First-principles data

We ran r2SCAN+rVV10 on TlPbPSe4 (space group Pna21) and found that its energy above hull is 0.0 meV/atom, its cohesive energy is 3.25 eV/atom, its density is 6.41 g/cm³ and its formation energy with spin-orbit coupling is -0.361 eV/atom. We ran r2SCAN+U on Li2CuCo(PO4)2 (space group P21/m, #11) and found that its energy above hull is 11 meV/atom and its density is 3.84 g/cm³. When TiGeSe6 (space group C2/m, #12) is calculated with r2SCAN+rVV10, the energy above hull is 73 meV/atom, the cohesive energy is 3.68 eV/atom and the density is 5.25 g/cm³. When K3Ce3PuS8 (space group R-3m, #166) is calculated with r2SCAN+rVV10 (remark: One compound that might be among its lowest competing phases, CePu2S5 (structure by analogy, space group Pna2_1, with 32 atoms in its primitive cell), went uncalculated, so the energy above the hull may be too low), the energy above hull is 17 meV/atom. When Ca2YNbO6 (space group P21/c) is calculated with r²SCAN, the energy above hull is 10 meV/atom, the cohesive energy is 6.57 eV/atom and the density is 4.55 g/cm³. We ran r2SCAN+rVV10 on C15H17N3O2 (space group P21, #4) and found that its energy above hull is 201 meV/atom, its cohesive energy is 4.87 eV/atom and its density is 1.44 g/cm³. Measurements on ZnTi1.5O4 (alloy, spinel, Fd-3m) find a density of 4.52 g/cm³ (X-ray density). When Zn2Ti3O8 (space group C2/m, #12) is calculated with r²SCAN, the energy above hull is 47 meV/atom, the cohesive energy is 5.83 eV/atom and the density is 4.63 g/cm³. When Ba3Al2(PO4)4 (space group P-1, #2) is calculated with r²SCAN, the energy above hull is 0.0 meV/atom, the cohesive energy is 5.91 eV/atom and the density is 3.88 g/cm³. When Cs2KMg2F7 (space group I4/mmm, #139) is calculated with r²SCAN, the energy above hull is 8 meV/atom, the cohesive energy is 4.41 eV/atom and the density is 4.22 g/cm³. We ran r²SCAN on Fr2MnFe(CN)6 (space group Fm-3m, #225) and found that its energy above hull is 0.0 meV/atom, its density is 4.08 g/cm³ and its formation energy with spin-orbit coupling is -0.264 eV/atom. Experiment gives BiCrO3 (perovskite, C2/c) a density of 8.715 g/cm³ (from unit-cell volume). When bismuth chromite (BiCrO3) (space group R3m, #160) is calculated with r2SCAN+U, the energy above hull is 44 meV/atom, the density is 8.33 g/cm³ and the formation energy with spin-orbit coupling is -1.743 eV/atom. When C6H12O4S (space group P21, #4) is calculated with r2SCAN+rVV10, the energy above hull is 159 meV/atom, the cohesive energy is 4.31 eV/atom and the density is 1.67 g/cm³. As measured, FeOF (rutile, P42/mnm) has a density of 4.53 g/cm³ (directly observed density). When FeOF (space group P42/m) is calculated with r2SCAN+U, the energy above hull is 2 meV/atom and the density is 4.61 g/cm³. We ran r²SCAN on BiRuSbO6 (space group P-31c, #163) and found that its energy above hull is 69 meV/atom, its cohesive energy is 4.47 eV/atom, its density is 7.36 g/cm³ and its formation energy with spin-orbit coupling is -1.277 eV/atom. When ZrSnSe3S (space group Pmn21) is calculated with r2SCAN+rVV10, the energy above hull is 74 meV/atom, the cohesive energy is 4.43 eV/atom, the density is 5.15 g/cm³ and the formation energy with spin-orbit coupling is -0.986 eV/atom. We ran r2SCAN+rVV10 on RbAg2SbS4 (space group I-42m, #121) and found that its energy above hull is 12 meV/atom, its cohesive energy is 3.26 eV/atom, its density is 4.52 g/cm³ and its formation energy with spin-orbit coupling is -0.476 eV/atom.